Formula	Symmetry	Theory	Result
Nb1 Se8 W3	P-6m2	GFN1-xTB (tight binding)	volume of the conventional unit cell (Z = 1) 222.9 Å³; volume per atom 18.58 Å³
At2 Mg1	P42/nmc	r2SCAN+D3(BJ)	volume of the conventional unit cell 260.8 Å³; number of atoms in the cell 6
Au1 Fr3 Pb4	P-4m2	r2SCAN+rVV10	volume of the conventional unit cell (Z = 1) 368.7 Å³
Na1 Te1	P63/mmc	r2SCAN meta-GGA	volume of the conventional unit cell 129.6 Å³; number of atoms in the cell 4; volume per atom 32.40 Å³
Cd1 Cs4 P2	R-3m	r2SCAN+rVV10	volume of the conventional unit cell (hexagonal axes, Z = 3) 927.6 Å³; volume per atom 44.17 Å³
In1 Ir1 Mg1 Zr1	F-43m	TM	volume of the conventional unit cell (Z = 4) 283.4 Å³
hafnium germanate	Pmn21	DFT (PBEsol)	volume of the conventional unit cell (12 atoms) 131.3 Å³
α-niobium subcarbide	Pnma	r2SCAN+rVV10	volume of the conventional unit cell 167.9 Å³; number of atoms in the cell 12; volume per atom 13.99 Å³
Co2 Cs1 S2	I4/mmm	r2SCAN meta-GGA	volume of the conventional unit cell 208.4 Å³; number of atoms in the cell 10
beta-CuPd	-	optB88-vdW	volume of the conventional unit cell 27.75 Å³; number of atoms in the cell 2
Al1 Sc2 Si1	Amm2	r2SCAN meta-GGA	volume of the conventional unit cell (8 atoms) 156.8 Å³
Mg1 Ni4 Sb2	R-3m	DFT (PBEsol)	volume of the conventional unit cell (hexagonal axes) 331.2 Å³; number of atoms in the cell 21